DFT results

| Formula | Space group | Theory | Result |
|---|---|---|---|
| LiCd$_2$InTe$_2$Se$_2$ | #42 | HSE06 | unit cell volume 985.5 Å³; number of formula units Z 4; volume per atom 30.80 Å³ |
| KHgBi | #129 | r2SCAN+rVV10 | unit cell volume (Z = 2) 200.6 Å³; volume per atom 33.43 Å³ |
| TaWO$_4$ | #8 | rVV10 | unit cell volume 146.0 Å³; number of formula units Z 2 |
| K4IBrCl2F4 | Amm2 | HSE06 | volume of the conventional unit cell (Z = 2) 606.3 Å³ |